DFT results

| Formula | Symmetry | Method | Result |
|---|---|---|---|
| Ba2WO5 | Pnma, No. 62 | r²SCANh | volume of the conventional unit cell (Z = 4) 488.3 Å³; volume per atom 15.26 Å³ |
| Rb2GeSe3 | C2/m, No. 12 | r²SCAN+rVV10 | cell volume 805.0 Å³; number of formula units Z 4; volume per atom 33.54 Å³ |
| RbFeIBr2 | Cm, No. 8 | r²SCAN | unit cell volume (Z = 8) 1674 Å³ |
| wurtzite ZnO | - | rSCAN | cell volume V 47.06 Å³; number of atoms in the cell 4 |
| CaLuAgTe3 | R3m | r²SCAN+rVV10 | volume of the unit cell (hexagonal axes, Z = 3) 556.2 Å³ |
| AlCu | Pm-3m, No. 221 | EAM (force field) | cell volume V (Z = 1) 27.95 Å³ |
| CaMgAsH | P3m1, No. 156 | GGA-PBE | unit-cell volume 78.92 Å³; number of formula units Z 1 |
| HfTi3O8 | Cm | GFN1-xTB (tight binding) | conventional cell volume 270.4 Å³; number of formula units Z 2; volume per atom 11.27 Å³ |
| PbHfS3 | Pnma, No. 62 | r²SCAN+rVV10 | conventional cell volume 469.6 Å³; number of formula units Z 4; volume per atom 23.48 Å³ |
| Au3Sn3BiSb2 | P1, No. 1 | GGA-PBEsol | cell volume V (Z = 1) 227.7 Å³; volume per atom 25.30 Å³ |
| Tl2Sn(PO4)2 | P-3 | r²SCAN | conventional cell volume 208.5 Å³; number of atoms in the cell 13 |
| In2PAs | P-4m2, No. 115 | GGA-PBEsol | volume of the conventional unit cell 106.5 Å³; number of formula units Z 1 |
| La2Ag4CaCd | P4/mmm | MACE-MPA-0 (machine-learned potential) | volume of the unit cell 205.5 Å³; number of atoms in the cell 8 |
| ZnGePAs | Cm, No. 8 | MACE-MPA-0 (machine-learned potential) | unit cell volume 174.6 Å³; number of formula units Z 2 |
| BaCoTe2O8 | C2/m | GGA-PBEsol | cell volume (24 atoms) 382.9 Å³; volume per atom 15.96 Å³ |
| ordered Sc0.8Al0.2N | Immm, No. 71 | GGA-PBEsol | cell volume 212.7 Å³; number of atoms in the cell 20 |
| Ba(N3)Cl | P2_1/m, No. 11 | r²SCAN | conventional cell volume (Z = 2) 194.4 Å³ |
| RbLiTeCl6 | P312, No. 149 | GGA-PBEsol | cell volume V 274.8 Å³; number of atoms in the cell 9 |
| Zn3CdGe4N8 | P1, No. 1 | GGA-PBEsol | volume of the unit cell 188.2 Å³; number of atoms in the cell 16 |
| Cs4AsI | P4/mmm, No. 123 | r²SCAN+rVV10 | unit cell volume (Z = 1) 333.7 Å³; volume per atom 55.61 Å³ |
| SrPt2Cd3 | P6/mmm, No. 191 | r²SCAN | unit cell volume (Z = 1) 132.1 Å³ |
| Ag7RhC32N24 | P1, No. 1 | r²SCAN+D4 | cell volume V 974.1 Å³; number of atoms in the cell 64 |
| BaGa2GeS6 | P1, No. 1 | r²SCAN+rVV10 | cell volume 230.6 Å³; number of formula units Z 1; volume per atom 23.06 Å³ |
| Na4HgS3 | Amm2, No. 38 | HSEsol | unit cell volume 847.0 Å³; number of atoms in the cell 32; volume per atom 26.47 Å³ |